Simulation summary

compound, functional, remark, computed lower sheet's gap [eV], computed upper sheet's gap [eV]
1L-MoxW1−xTe2 (x = 0.75)/1L-MoSe2, HSE06 with r²SCAN's spin-orbit shift, -, 1.79, 1.33
1L-SnS2/1L-antimonene, HSE06 with r²SCAN's spin-orbit shift, "unreliable, as it has next to no gap", 1.47, 2.46
1L-PtO2/1L-GaGeTe, HSE06 with r²SCAN's spin-orbit shift, -, 1.58, 3.43
1L-SiH/1L-ZrS2, HSE06 with r²SCAN's spin-orbit shift, "unreliable, as it has next to no gap", 1.98, 2.91
1L-GaSe/1L-PtO2, HSE06 with r²SCAN's spin-orbit shift, -, 3.429, 2.983